DFT results

* Mg8ZnN6 (P63/mcm): the RPA on the bulk modulus (on r²SCAN's orbitals) bulk modulus by the RPA 117.4 GPa